Simulation summary

PtBaGe2 [#63] by r2SCAN => plasma frequency ωp 3.87 eV, rms Fermi velocity ⟨v_F²⟩^(1/2) 6.31 ×10⁵ m/s, ρλ 21.8 ×10⁻¹⁶ Ω m², lowest Drude plasma frequency 2.29 eV, plasma frequency along the direction where it is highest 4.46 eV, ρ0λ along the best axis 16.9 ×10⁻¹⁶ Ω m²
Co2BiAgF8 [#65] by r2SCAN+U => bulk modulus B0 80 GPa
PbMgSr2Te4 [#10] by LDA (remark: doubtful: it includes the strain energy of another functional's geometry) => enthalpy of formation -1.11 eV/atom
Sr4Al6O16S [#217], CB electrons by HSE06 + SOC => S at carrier concentration 1e+18 cm⁻³ and T = 900 K -548 μV K⁻¹, S at carrier concentration 1e+19 cm⁻³ and T = 900 K -351 μV K⁻¹, S at carrier concentration 1e+20 cm⁻³ and T = 900 K -166 μV K⁻¹